[DFT-r2SCAN] triclinic In6SnO14H7 (P1): unit-cell volume = 567.3 Å³, number of formula units Z = 2
[DFT-r2SCAN] tetragonal Ir8V (I4/mmm): unit-cell volume (Z = 2) = 252.7 Å³
[BEEF-vdW] orthorhombic SnW3Ta2 (Cmmm): unit cell volume (Z = 2) = 210.2 Å³, volume per atom = 17.51 Å³
[DFT-PBEsol] rhombohedral Al4NP2As (R3m): cell volume (hexagonal axes, 24 atoms) = 439.4 Å³
[DFT (LDA)] Hg3As2BrCl (P1): cell volume V (Z = 1) = 190.9 Å³
[DFT-PBEsol] trigonal CoRu5 (P-3m1): cell volume V (12 atoms) = 154.5 Å³
[DFT-PBEsol] monoclinic Na (C2/m) (remark: doubtful): unit-cell volume = 217.9 Å³, number of atoms in the cell = 6, volume per atom = 36.32 Å³
[optB88-vdW] tetragonal GaAlP2 (P-4m2): unit cell volume = 85.01 Å³, number of formula units Z = 1, volume per atom = 21.25 Å³
[HISS] monoclinic Hg3MgSeTe2S (Pm): volume of the unit cell = 242.0 Å³, number of formula units Z = 1
[r2SCANh] trippkeite (CuAs2O4): conventional cell volume = 414.4 Å³, number of formula units Z = 4
[PET-OMAD-S (machine-learned potential)] trigonal Zn2Ag2ZrSr (P-3m1): cell volume = 127.6 Å³, number of formula units Z = 1, volume per atom = 21.27 Å³
[DFT (LDA)] hexagonal AlMgY (P-62m): cell volume V = 201.6 Å³, number of atoms in the cell = 9, volume per atom = 22.40 Å³
[DFT-HSE06] alpha-NaFeO2-type HfSrN2 (R-3m): cell volume (hexagonal axes, 12 atoms) = 170.8 Å³, volume per atom = 14.23 Å³
[vdW-DF3-opt2] orthorhombic Al2Cu3Ni (Cmmm): unit cell volume = 146.1 Å³, number of atoms in the cell = 12, volume per atom = 12.17 Å³
[BEEF-vdW] trigonal Nb2WS4Se2 (P3m1): conventional cell volume (Z = 1) = 196.9 Å³
[DFT-r2SCAN] Au6TeO6 (R-3): volume of the conventional unit cell (hexagonal axes) = 601.9 Å³, number of formula units Z = 3
[PW91] ZrTaC2 (R-3m): unit-cell volume (hexagonal axes) = 145.1 Å³, number of formula units Z = 3
[DFT-PBEsol] α-NiS (P63/mmc): cell volume V = 50.97 Å³, number of formula units Z = 2
[DFT-HSE06] B8 BaO: cell volume V (4 atoms) = 81.69 Å³
[DFT-PBEsol] tetragonal ordered Sc4ZrMg0.5Zn0.5 (I4/mmm): cell volume V (24 atoms) = 531.6 Å³, volume per atom = 22.15 Å³
[r2SCAN+rVV10] GeSiSe4 (Aea2): unit cell volume (24 atoms) = 644.4 Å³, volume per atom = 26.85 Å³
[MS1] tetragonal CuKCl2 (I-42d): unit-cell volume (16 atoms) = 398.2 Å³
[DFT-PBEsol] tetragonal CuPd2 (I4/mmm): cell volume = 81.15 Å³, number of formula units Z = 2
[DFT (LDA)] tetragonal GeSb2Te4 (I-4m2): volume of the conventional unit cell (14 atoms) = 422.7 Å³
[DFT-r2SCAN] rhombohedral Rh3Mg3Sb (R-3m): volume of the conventional unit cell (hexagonal axes, Z = 3) = 358.1 Å³
[DFT-PBE] tetragonal GaInP2 (P4/mmm): unit-cell volume = 78.20 Å³, number of formula units Z = 1, volume per atom = 19.55 Å³
[DFT-PBEsol] monoclinic CdZn5Mg2O8 (Pm): unit-cell volume = 197.5 Å³, number of formula units Z = 1, volume per atom = 12.34 Å³
[optB88-vdW] tetragonal Li3PS4 (I-42m): unit cell volume (Z = 2) = 315.7 Å³, volume per atom = 19.73 Å³
[r2SCAN+rVV10] monoclinic H5Se (Cm): unit cell volume (Z = 2) = 148.9 Å³, volume per atom = 12.41 Å³
[DFT-PBE] triclinic Nb2Tm4O11 (P-1): unit cell volume (Z = 1) = 215.4 Å³
[r2SCAN0] B2 CoTi: unit cell volume (Z = 1) = 27.68 Å³
[DFT-r2SCAN] Pd2Bi (I4/mmm): cell volume (6 atoms) = 111.5 Å³, volume per atom = 18.59 Å³